[HSE06+D3] hexagonal YHBr2 (No. 194), -1.2% biaxial strain in the (0001) plane: wavenumber of the lowest-lying optical phonon at the Brillouin zone centre (negative if imaginary) = 12.62 cm⁻¹
[r²SCAN+rVV10] gamma-In2Se3(11-20) surface: surface energy = 0.5 J m⁻²
[r2SCAN] orthorhombic Ta6NbPt (No. 38): maximum ρλ over the transport axes = 12.5 ×10⁻¹⁶ Ω m²
[r2SCAN] Cs2HgPu3O12 (C2/m): valence band effective density of states N_v at 300 K = 1.1e+20 per cm³, spacing between the uppermost valence band and the next one of like spin = 0.36 eV, E_VBM − E_VBM(opposite spin) = 0.52 eV
[r2SCAN] Hf4PtAl (I422): cell volume per atom = 20 Å3/atom
[PBEsol + SOC] tetragonal HfNiCuSi2 (No. 119): ω_p (E ∥ a) = 4.4 eV, Drude plasma energy ħω_p in the c direction = 4.2 eV
[r²SCAN+U+rVV10] triclinic CsCdCo2Cl8 (No. 2): cobalt electric field gradient (V_zz) = -6.24 ×10²¹ V/m², (V_xx − V_yy)/V_zz at the Co site = 0.15, abs(C_Q) for Co = 63.3 MHz, highest nuclear quadrupole resonance frequency of cobalt = 13.5 MHz
[r²SCAN + SOC] BaS3 (P-421m), electrons: peak relaxation-time-normalized power factor at 300 K with S at least 100 μV K⁻¹ in absolute value = 6.9 ×10¹⁰ W/(m K² s), peak relaxation-time-normalized power factor at 600 K with S at least 100 μV K⁻¹ in absolute value = 27 ×10¹⁰ W/(m K² s)
[r2SCAN] ScRhPtAl (F-43m): average Bader charge of Sc = 1.63 e, average Bader charge of Rh = -1.33 e, average Bader charge of Pt = -2.08 e, average Bader charge of Al = 1.78 e
[r2SCAN] GaCrSe3 (Pnma): highest lattice vibrational frequency = 297 cm⁻¹, frequency of the uppermost LO branch as q → 0 = 296 cm⁻¹, average phonon wavenumber = 173 cm⁻¹, Debye temperature θ_D from the average phonon frequency = 331 K, maximum phonon gap = 25 cm⁻¹, vibrational zero-point energy = 32.1 meV/atom
[r2SCAN] orthorhombic MnFe2Sn3 (No. 65): axial thermal expansivity (1/a)(da/dT) at 300 K = 15.9 ppm/K, thermal expansion coefficient along the b axis at 300 K = 19.5 ppm/K, linear thermal expansion coefficient along the c axis at 300 K = 17.2 ppm/K
[HSE06] Sr3CdIrO6 (R-3c): computed E_g^dir = 1.45 eV
[MS2] cubic Ge3P4 (No. 215) (remark: doubtful: it includes the strain energy of another functional's geometry): E_form = 0.0 eV atom⁻¹
[MVS] cubic Rb4H3Cl (No. 221): electron effective mass m* = 0.52 m₀
[r²SCAN+rVV10] zircon-type TbAsO4(110)/hexagonal ZnO(10-10) interface: ideal work of separation = 0.983 J m⁻², shortest nearest-neighbour distance across the interface = 2.01 Å, interface dipole barrier = 0.580 eV
[r2SCAN] tetragonal Mg12RhIn3 (No. 123): per-atom electron population of the occupied Rh(4d) states = 9.0, occupied Rh 4d band centre relative to E_F = -1.87 eV, per-atom electron population of the occupied In(5s) states = 1.7, occupied In 5s band centre relative to E_F = -5.61 eV, per-atom electron population of the occupied In(5p) states = 3.6, occupied In 5p band centre relative to E_F = -2.52 eV
[r2SCAN] tetragonal Ta4CoP (No. 97): interband contribution to ε_2 at 0.5 eV = 56, interband contribution to ε_2 at 0.75 eV = 52, interband contribution to ε_2 at 1 eV = 55, interband contribution to ε_2 at 1.25 eV = 35, interband contribution to ε_2 at 1.5 eV = 33, interband contribution to ε_2 at 2 eV = 23
[r2SCAN] Ta0.25Ho0.75B2 (P6/mmm), random alloy: heat of mixing = -42.0 meV/atom, symmetric Margules parameter W = -0.671 eV per shared site, mass per unit volume = 9.59 g/cm3, deviation from Vegard's law, (V − V_Vegard)/V_Vegard = -1.4 %
[r²SCAN+rVV10] orthorhombic ZrBi3 (No. 63): average interband ε₂ between 800 and 2500 nm = 42
[r2SCAN] trigonal SrV2SiO8 (No. 147): r2SCAN-calculated gap in the absence of spin-orbit effects = 3.53 eV
[r²SCAN+rVV10] amorphous Si5Te77Se18 (remark: a learned potential made the glass): mass density ρ_m = 5.394 g/cm3, tensile modulus = 18.048 GPa, average CN = 2.293, avg. bond length = 2.716 Å, E_form = 0.056 eV atom⁻¹
[r²SCAN shifted to the HSE06 gap] tetragonal Ba2ScO3F (No. 107): ordinary index n_o at 589 nm (E ⊥ c) = 1.91, refractive index n in the crystallographic c direction at λ = 589 nm = 1.92
[r²SCAN+rVV10] cubic KMgF3(110)/tetragonal ZnCN2(110) interface: ideal work of separation = 0.621 J m⁻², shortest nearest-neighbour distance across the interface = 2.03 Å, interface dipole barrier = -0.955 eV
[PBEsol] Ba2CaV2O8 (R-3m): cell volume per atom = 15 Å3/atom